DFT results

| crystal | symmetry | theory | result |
|---|---|---|---|
| Hf3Rh | P4/mmm | DFT-r2SCAN | unit cell volume 78.12 Å³; number of atoms in the cell 4 |
| Zn2SiO4-II | - | DFT-r2SCAN | unit cell volume 316.8 Å³; number of formula units Z 4 |
| C6H8FNSe2 | P4_1 | HSE06+D3 | unit cell volume (Z = 4) 776.6 Å³ |
| Mg2RuH2 | I4/mmm | DFT-r2SCAN | cell volume (Z = 2) 111.4 Å³ |